| formula | space group | method | result |
|---|---|---|---|
| B2 ZnAg | - | DFT (PBEsol) | unit cell volume 30.37 Å³; number of atoms in the cell 2; volume per atom 15.18 Å³ |
| Mg<sub>2</sub>Hg<sub>3</sub>Se<sub>3</sub>Te<sub>2</sub> | R3m, no. 160 | r2SCAN meta-GGA | unit cell volume (hexagonal axes) 921.7 Å³; number of formula units Z 3 |
| YHCl<sub>2</sub> | P6<sub>3</sub>/mmc, no. 194 | HSE06+D3(BJ) | unit cell volume (Z = 2) 150.4 Å³ |
| AgHg2GaSCl3 | P-1 | HSEsol | unit cell volume (Z = 2) 411.0 Å³ |